beta-potassium carbonate, Cl atom occupying an O lattice site (ClO), site 8f at 0.17 0.4 0.69 / r2SCAN with HSE06 band edges / zero-phonon transition energy for electron capture by the q = +1 defect: 3.08 eV / classical barrier height Eb for radiationless electron capture at defect charge +1: 0.00 eV
tetragonal CrHf3N3 (P4/mmm) / r2SCAN / shear elastic modulus: 176 GPa / tensile modulus: 431 GPa
trigonal BaMg2FeH8 (P-3m1) / r2SCAN / root-mean-square displacement of hydrogen along the c axis at 298 K: 0.150 angstrom / H RMS displacement ⊥ c at 298 K: 0.162 angstrom
Ca3IrO5 (P4/mmm) / r2SCAN / net magnetic moment μ: 0.00 μB per atom
hexagonal cadmium telluride / LDA / lowest optical phonon frequency at Γ (imaginary shown as negative): 27.76 cm⁻¹
orthorhombic Bi2NiO6 (Pnnm) / r2SCAN+U / unsigned on-site spin magnetic moment (Ni, w/ SOC): 1.64 μ_B
Cs2NaGdAt6 (Fm-3m) / r2SCAN+rVV10 / Weiss constant θ: -1.7 K
rutile HfO2 (P42/mnm) / r2SCAN / energy above the convex hull: 41 meV per atom / cohesive energy: 7.78 eV atom⁻¹ / calculated density: 9.27 g/cm3 / formation energy per atom including spin-orbit coupling: -3.757 eV atom⁻¹; vs observed: HfO2 (phase not stated): cohesive energy 7.98 eV per atom (atomization enthalpy at 298 K, from measured heats, thermochemical cycle), density 10.2 g/cm³, formation enthalpy -1110 kJ/mol
orthorhombic Ga3Al4 (Immm) / r2SCAN / Ga-4s N(EF) per eV per Ga atom: 0.12 / Ga-4p N(EF) per eV per Ga atom: 0.24 / Al-3p N(EF) per eV per Al atom: 0.22
monoclinic Ag4Au2Bi3 (C2/m) / r2SCAN / Fermi-level density of states: 0.37 per eV per atom
orthorhombic Rb2PuCl5 (Pnma) / r2SCAN+rVV10 / magnetic moment on the plutonium atom: 4.72 μ_B
MnGa2Br8 (C2/m) / HSE06 / maximum absolute local magnetic moment on Mn (atomic-sphere integration): 4.56 μ_B
a-Al0.71B0.2Si0.09O1.545 / r2SCAN with HSE06's shift (remark: a learned potential made the glass) / calculated Tauc-plot optical bandgap: 6.094 eV / refractive index at 633 nm: 1.615
monoclinic SrFe2O4 (P2_1/m) / r2SCAN+U / Vzz at the Sr nucleus: -3.77 ×10²¹ V/m² / asymmetry parameter of the electric field gradient at Sr: 0.47 / magnitude of e²qQ/h at the Sr site: 27.8 MHz / highest NQR transition frequency for Sr: 4.55 MHz
orthorhombic PtSnO4 (Pmn2_1) / r2SCAN / shear elastic modulus: 99 GPa / tensile modulus: 258 GPa
Ba2CaTe3 (P-3m1), at 600 K / r2SCAN+rVV10 / median mean free path of heat-carrying phonons: 11 nm / median phonon group velocity (heat-carrying modes): 1.6 km s⁻¹ / τ_median of heat-conducting phonons: 6.4 ps
MgCu15Zn4 (P4/mmm) / r2SCAN / Im ε_inter at ħω = 0.5 eV: 33 / Im ε_inter at ħω = 0.75 eV: 10 / Im ε_inter at ħω = 1 eV: 4.9 / Im ε_inter at ħω = 1.25 eV: 3.0 / Im ε_inter at ħω = 1.5 eV: 2.2 / Im ε_inter at ħω = 2 eV: 3.3
monoclinic ordered La3AsTe0.5Se1.5 (C2/m) / r2SCAN+rVV10 / stiffness matrix element C44: 74.2 GPa / stiffness matrix element C55: 30.9 GPa / stiffness matrix element C66: 26.1 GPa / stiffness matrix element C15: 22.4 GPa / stiffness matrix element C25: -11.3 GPa / stiffness matrix element C35: -9.4 GPa
tetragonal La2Zn3InGa4 (P-4m2) / r2SCAN / V/N: 20.4 Å³/atom
cubic MgTiAgAu (F-43m) / r2SCAN / wavelength of the dip in R(λ): 460 nm / reflectivity at the bottom of the spectral dip: 40 %
tetragonal Sc4CoCu3 (P4/mmm) / PBEsol / V/N: 16.0 Å³/atom
scheelite-type CaMoO4 (I41/a), Pd substituting for Ca, 1 in 4 / r2SCAN+rVV10 / substitutional energy: 8.40 eV
monoclinic ordered Li2Zr0.5Ti0.5O3 (C2) / r2SCAN / hole mass 8° off the c-axis: 1.2 m0 / hole effective mass at 8° from the normal to the bc plane: 3.1 m0 / b-axis hole effective mass: 4.0 m0
LaTi2InC (P4/mmm) / r2SCAN+SOC (remark: doubtful: the cells may be in different spin or electronic states, so their differences needn't come from the stated change) / density of states within about 0.2 eV of the Fermi energy: 0.672 states/eV per atom